Within r2SCAN+U, Ag2PuO4 (Cmmm) is found to have a minimum plutonium–oxygen bond distance d_min of 1.76 Å and a minimum silver–oxygen bond distance d_min of 2.08 Å.
Within r2SCAN, Ca2ZnPN (P21/m) (calculated at 600 K) is found to have a median free path ℓ of the phonons that carry heat of 14 nm, a median velocity of the phonons responsible for heat conduction of 3.2 km s⁻¹ and a median relaxation time τ of the heat carriers of 4.4 ps.